ordered YAgTe1.5Se0.5 [Cm], hole-type charge carriers by r2SCAN + SOC (remark: The undoped crystal's own electrons and holes change the coefficient by 10 μV/K or more up to 10¹⁸ per cm³ at 900 K, and the second set's often at heavier doping and lower temperature too. Those values hang on the gap, and on giving electrons and holes the same relaxation time. r2SCAN usually makes a gap too narrow. HSE06 gives these bands a gap of 1.23 eV) → thermopower S with 1e+18 carriers/cm³ at 300 K 371 uV/K, thermopower S with 1e+19 carriers/cm³ at 300 K 185 uV/K, thermopower S with 1e+20 carriers/cm³ at 300 K 61 uV/K, thermopower S with 1e+21 carriers/cm³ at 300 K 38 uV/K
Ti3O5(OH)2 [C2/m], mobile electrons by HSE06 + SOC → thermopower S with 1e+18 carriers/cm³ at 300 K -684 uV/K, thermopower S with 1e+19 carriers/cm³ at 300 K -485 uV/K, thermopower S with 1e+20 carriers/cm³ at 300 K -285 uV/K, thermopower S with 1e+21 carriers/cm³ at 300 K -80 uV/K
CuP10 [P-1], electrons by r2SCAN + SOC (remark: The undoped crystal's own electrons and holes change the coefficient by 10 μV/K or more up to 10¹⁸ per cm³ at 900 K, and the second set's often at heavier doping and lower temperature too. Those values hang on the gap, and on giving electrons and holes the same relaxation time. r2SCAN usually makes a gap too narrow. HSE06 gives these bands a gap of 1.67 eV) → thermopower S with 1e+18 carriers/cm³ at 300 K -547 uV/K, thermopower S with 1e+19 carriers/cm³ at 300 K -350 uV/K, thermopower S with 1e+20 carriers/cm³ at 300 K -163 uV/K, thermopower S with 1e+21 carriers/cm³ at 300 K -35 uV/K
lithium praseodymium antimonide (Li3PrSb2) [P-3m1], mobile electrons by DFT-HSE06 → thermopower S with 1e+18 carriers/cm³ at 300 K -79 uV/K, thermopower S with 1e+19 carriers/cm³ at 300 K -229 uV/K, thermopower S with 1e+20 carriers/cm³ at 300 K -100 uV/K, thermopower S with 1e+21 carriers/cm³ at 300 K -35 uV/K
ordered CdSe0.5S0.5 [P3m1], hole-type charge carriers by r2SCAN + SOC → thermopower S with 1e+18 carriers/cm³ at 300 K 451 uV/K, thermopower S with 1e+19 carriers/cm³ at 300 K 263 uV/K, thermopower S with 1e+20 carriers/cm³ at 300 K 126 uV/K, thermopower S with 1e+21 carriers/cm³ at 300 K 46 uV/K
CuAu-ordered Ga2SbAs [P-4m2], electrons by r2SCAN + SOC (remark: The undoped crystal's own electrons and holes change the coefficient by 10 μV/K or more up to 10¹⁸ per cm³ at 600 K and up to 10¹⁹ at 900 K, and the second set's often at heavier doping and lower temperature too. Those values hang on the gap, and on giving electrons and holes the same relaxation time. r2SCAN usually makes a gap too narrow. HSE06 gives these bands a gap of 0.47 eV) → thermopower S with 1e+18 carriers/cm³ at 300 K -164 uV/K, thermopower S with 1e+19 carriers/cm³ at 300 K -114 uV/K, thermopower S with 1e+20 carriers/cm³ at 300 K -43 uV/K
calcium thorium bromide (CaThBr6) [Pmma], mobile electrons by r2SCAN + SOC (remark: The electrons are so heavy that they may hop rather than move in bands, which the calculation assumes) → thermopower S with 1e+18 carriers/cm³ at 300 K -756 uV/K, thermopower S with 1e+19 carriers/cm³ at 300 K -557 uV/K, thermopower S with 1e+20 carriers/cm³ at 300 K -359 uV/K, thermopower S with 1e+21 carriers/cm³ at 300 K -159 uV/K
PtGeSeS2 [C2/m], mobile electrons by r2SCAN + SOC → thermopower S with 1e+18 carriers/cm³ at 300 K -382 uV/K, thermopower S with 1e+19 carriers/cm³ at 300 K -194 uV/K, thermopower S with 1e+20 carriers/cm³ at 300 K -62 uV/K, thermopower S with 1e+21 carriers/cm³ at 300 K -47 uV/K